Computed values

formula, space group, functional, real permittivity ε′ at 633 nm, ε″(633 nm)
Ta₅Zn, Cmmm, r2SCAN meta-GGA, -2.8, 28
Y₂AlSn, P2₁/m, r2SCAN meta-GGA, 5.8, 13
Cr₂Ni₃Rh₃, Pmmm, r2SCAN meta-GGA, -3.1, 46
Mn₂WSi, P4/mmm, r2SCAN meta-GGA, 19, 34
TaNb₆, I4/mmm, r2SCAN meta-GGA, -1.9, 16
Mo₅CrSi₂, P-4m2, r2SCAN meta-GGA, 6.3, 37
La3Mn2N6, I4/mmm, r2SCAN meta-GGA, 7.4, 7.8
B2 ZrPd, Pm-3m, r2SCAN meta-GGA, -13, 8.7
MgAu₄Zn₂Ga, R-3m, r2SCAN meta-GGA, -21, 23
MgZr₆In, P4/mmm, r2SCAN meta-GGA, -5.5, 20
HfCoZnAl, F-43m, r2SCAN meta-GGA, 7.7, 20
Sr2Pd3AgZn4, P-4m2, r2SCAN meta-GGA, -13, 12
Ca2Ni2Ge3, Cmcm, r2SCAN meta-GGA, 2.9, 12
LaPdIn5, P4/mmm, r2SCAN meta-GGA, -15, 24
VFePd₄, Pmmm, r2SCAN meta-GGA, -5.0, 37
CaPt₅Si₃, Cmcm, r2SCAN meta-GGA, 1.4, 19